Computed values

Q: What does rVV10 give for SbNTe in P21/c, monoclinic?
A: The cell volume (Z = 4) is 414.1 Å³ and the volume per atom is 34.51 Å³.

Q: What does PET-OMat-S (machine-learned potential) give for dhcp cobalt?
A: The cell volume is 43.39 Å³ and the number of atoms in the cell is 4.

Q: What does HSE06 hybrid DFT give for Zn8TeS7 in F-43m, cubic?
A: The cell volume is 1345 Å³ and the number of atoms in the cell is 64.

Q: What does DFT (PBEsol) give for InSbS3 in Pnma, orthorhombic?
A: The cell volume (Z = 4) is 463.6 Å³.

Task: estimate the DFT-LDA result for hexagonal tungsten carbide.
Answer: cell volume (2 atoms) 20.41 Å³ and volume per atom 10.20 Å³

Q: What does PET-OMat-S (machine-learned potential) give for Nb2Fe in I4/mcm, tetragonal?
A: The cell volume (12 atoms) is 191.1 Å³.

Task: estimate the DFT (PBEsol) result for PdFe3 in Cmmm, orthorhombic.
Answer: cell volume (Z = 2) 98.96 Å³

Q: What does r²SCAN+SOC give for TaNbGe in Fmmm, orthorhombic?
A: The cell volume (24 atoms) is 405.1 Å³.

Q: What does HSE06 hybrid DFT give for KRhSe2 in P-3m1, trigonal?
A: The cell volume (Z = 1) is 91.81 Å³.

Q: What does r2SCAN meta-GGA give for Sr3MgGe2 in Pn-3m, cubic?
A: The cell volume (Z = 2) is 409.0 Å³.

Task: estimate the r2SCAN meta-GGA result for WNiBe in Pnma, orthorhombic.
Answer: cell volume (12 atoms) 131.5 Å³

Task: estimate the SevenNet-l3i5 (machine-learned potential) result for Ca3P2O8 in R-3m.
Answer: cell volume (hexagonal axes) 459.8 Å³ and number of formula units Z 3

Q: What does SevenNet-l3i5 (machine-learned potential) give for VNi2Ga in P21/m, monoclinic?
A: The cell volume is 97.28 Å³ and the number of atoms in the cell is 8.

Task: estimate the PET-MAD-S 1.6+D3(BJ) (machine-learned potential) result for HgClI in P-4m2, tetragonal.
Answer: cell volume 202.7 Å³ and number of formula units Z 2

Q: What does r2SCAN meta-GGA give for pentavanadium octasulfide (V5S8) in C2/m, monoclinic?
A: The cell volume (Z = 2) is 455.4 Å³.

Task: estimate the rev-vdW-DF2 result for B2CTe in P3m1.
Answer: cell volume (Z = 1) 51.25 Å³

Q: What does r2SCAN meta-GGA give for Pb2GaF7 in Fm-3m, cubic?
A: The cell volume is 589.2 Å³ and the number of atoms in the cell is 40.

Task: estimate the PET-OMat-S (machine-learned potential) result for Ge3Si3N8 in Pm, monoclinic.
Answer: cell volume (14 atoms) 162.8 Å³ and volume per atom 11.63 Å³

Task: estimate the r2SCAN meta-GGA result for LaSc2Mg in Immm, orthorhombic.
Answer: cell volume (8 atoms) 220.7 Å³

Task: estimate the HSE06 hybrid DFT result for TiTaAu in P4/nmm, tetragonal.
Answer: cell volume (6 atoms) 103.3 Å³ and volume per atom 17.21 Å³

Q: What does DFT (PBE) give for 2H-copper gallium oxide in P63/mmc, hexagonal?
A: The cell volume is 90.88 Å³, the number of atoms in the cell is 8 and the volume per atom is 11.36 Å³.

Task: estimate the r²SCAN+rVV10 result for LiPa3S8 in Amm2, orthorhombic.
Answer: cell volume (24 atoms) 616.6 Å³

Task: estimate the HSE06 hybrid DFT result for CaMgSbH in P4/nmm, tetragonal.
Answer: cell volume 168.3 Å³ and number of atoms in the cell 8

Q: What does DFT (PBEsol) give for MgSbSe2I in C2/m, monoclinic?
A: The cell volume (Z = 4) is 537.2 Å³.